Computed values

hybrid DFT (HSE06) gives a Cl substitutional on Br (site 2 of 2) in Rb<sub>2</sub>TaF<sub>2</sub>Br<sub>4</sub> (space group C2/m) (1-in-16 replacement) a ΔE<sub>sub</sub> of -0.39 eV. DFT (r2SCAN) gives the Mg<sub>2</sub>Ni<sub>2</sub>Ga (010) surface (space group C2/c) (non-spin-polarized) a surface energy of 1.38 J/m2. DFT (r2SCAN) gives Gd<sub>2</sub>RuO<sub>6</sub> (space group C2/c) an average Bader charge of Gd of 2.20 e, an average Bader charge of Ru of 2.21 e and an average Bader charge of O of -1.10 e. DFT (r2SCAN) gives SrLaGa (space group Pnma) an interband ε<sub>2</sub> at 3 eV of 9.9 and an interband ε<sub>2</sub> at 5 eV of 4.1. DFT (PBEsol) gives CaLaLiSSe2 (space group Cmcm) a ρ<sub>calc</sub> of 4.376 g/cc, an average nearest-neighbour interatomic distance of 2.612 Å, a unit-cell parameter a of 4.108 Å, a b-axis length of 12.80 Å, a c-axis length of 10.85 Å and an average nearest-neighbor distance at the 4-coordinate Li site of 2.461 Å. r2SCAN+rVV10 predicts that P312 SrGeTeO6(0001) on P63/mmc MoTe2(0001), fit 2 has a work of separation of 0.338 J/m2 and a closest atomic contact across the interface of 3.26 Å. r2SCAN+rVV10 predicts that Rb3Tl2InI6 (space group C2/m) has an enthalpy of formation of -1.16 eV atom⁻¹. r2SCAN+rVV10 gives NbWMn₄AlSi (space group No. 160) a magnetic moment per atom of 0.25 μ_B/atom. DFT (r2SCAN) predicts that Rb2Pd(NO2)2Cl2 (space group Cmce) has a number of electrons in occupied 4p states per Rb atom of 6.0, a centroid of the occupied Rb 4p PDOS (E<sub>VBM</sub> = 0) of -10.08 eV, a number of electrons in occupied 4d states per Pd atom of 8.7, a centroid of the occupied Pd 4d PDOS (E<sub>VBM</sub> = 0) of -2.11 eV, a number of electrons in occupied 2p states per N atom of 2.4 and a centroid of the occupied N 2p PDOS (E<sub>VBM</sub> = 0) of -8.03 eV. PET-OMat-S (machine-learned potential) predicts that Ge<sub>4</sub>SO<sub>7</sub> (space group R3) has a frequency of the lowest Γ-point optical mode (negative values denote imaginary frequencies) of 109.8 cm⁻¹. r2SCAN+rVV10 gives amorphous Ge30As6Te64 (remark: a learned potential made the glass; its conductivities tend to be high) a minimum thermal conductivity κ<sub>min</sub> at 300 K from the Cahill model of 0.25 W/(m K), a Cahill minimum lattice thermal conductivity κ<sub>min</sub> at high temperature of 0.25 W/(m K), a longitudinal sound velocity of 2.25 km/s and a shear wave speed of 1.22 km/s. r2SCAN+rVV10 predicts that La<sub>3</sub>MnSe<sub>6</sub> (space group Cmc2<sub>1</sub>) has a number of electrons in occupied 5d states per La atom of 1.8, a number of electrons in occupied 4f states per La atom of 0.2, a centre of gravity of the occupied La 4f states with respect to the Fermi energy of -1.27 eV, a number of electrons in occupied 3d states per Mn atom of 5.3, a centre of gravity of the occupied Mn 3d states with respect to the Fermi energy of -2.81 eV and a number of electrons in occupied 4p states per Se atom of 4.7. MGGAC gives MgIn<sub>2</sub>SiO<sub>6</sub> (space group R-3) a directional harmonic mean hole mass ⟨1/m<sub>h</sub>*⟩⁻¹ of 1.994 mₑ. DFT (r2SCAN) predicts that ScMgAg<sub>4</sub> (space group Cmmm) has a ρλ product along the least favorable axis of 12.8 ×10⁻¹⁶ Ω m². DFT (r2SCAN) gives Zr2Mo2C3 (space group R-3m) a ρ<sub>calc</sub> of 7.655 g/cc, an average nearest-neighbour interatomic distance of 2.193 Å, a unit-cell parameter a of 3.187 Å, a c-axis length of 30.37 Å and an average nearest-neighbor distance at the 3-coordinate Mo site of 2.120 Å. DFT (r2SCAN) gives SrCa<sub>2</sub>Mg<sub>2</sub>Ga<sub>2</sub> (space group R-3m) an EFG V<sub>zz</sub> (Sr) of -1.82 ×10²¹ V/m², a strontium electric field gradient (EFG) asymmetry parameter of 0.00, a magnitude of e²qQ/h at the Sr site of 13.4 MHz, a highest zero-field quadrupole resonance frequency of the Sr nuclei of 2.23 MHz, an EFG V<sub>zz</sub> (Ca) of 0.14 ×10²¹ V/m² and a calcium electric field gradient (EFG) asymmetry parameter of 0.00.